r2SCAN run on Sr2VN3 (C2/c) finished: 1D u_rms(Sr) at 0 K = 0.041 Å, 1D u_rms(V) at 0 K = 0.036 Å, 1D u_rms(N) at 0 K = 0.062 Å
r2SCAN+rVV10 run on rhombohedral KYS2 (#166) finished: 1D u_rms(K) at 0 K = 0.059 Å, 1D u_rms(Y) at 0 K = 0.040 Å, 1D u_rms(S) at 0 K = 0.052 Å
r2SCAN+U run on trigonal BiMnSbO6 (#163) finished: 1D u_rms(Bi) at 0 K = 0.032 Å, 1D u_rms(Mn) at 0 K = 0.035 Å, 1D u_rms(Sb) at 0 K = 0.030 Å, 1D u_rms(O) at 0 K = 0.055 Å
r2SCAN+rVV10 run on SrYAgTe3 (P21/m) finished: 1D u_rms(Ag) at 0 K = 0.049 Å, 1D u_rms(Sr) at 0 K = 0.047 Å, 1D u_rms(Y) at 0 K = 0.042 Å, 1D u_rms(Te) at 0 K = 0.040 Å
r2SCAN+U run on orthorhombic MgCoSnO4 (#74) finished: 1D u_rms(Mg) at 0 K = 0.049 Å, 1D u_rms(Co) at 0 K = 0.040 Å, 1D u_rms(Sn) at 0 K = 0.030 Å, 1D u_rms(O) at 0 K = 0.053 Å
r2SCAN run on monoclinic Li4SeO5 (#15) finished: 1D u_rms(Li) at 0 K = 0.082 Å, 1D u_rms(Se) at 0 K = 0.034 Å, 1D u_rms(O) at 0 K = 0.056 Å
r2SCAN run on rhombohedral BiMg2ScO6 (#146) finished: 1D u_rms(Bi) at 0 K = 0.026 Å, 1D u_rms(Mg) at 0 K = 0.050 Å, 1D u_rms(Sc) at 0 K = 0.040 Å, 1D u_rms(O) at 0 K = 0.054 Å
r2SCAN+rVV10 run on tetragonal AgInSiSe4 (#82) finished: 1D u_rms(Ag) at 0 K = 0.054 Å, 1D u_rms(In) at 0 K = 0.043 Å, 1D u_rms(Si) at 0 K = 0.050 Å, 1D u_rms(Se) at 0 K = 0.047 Å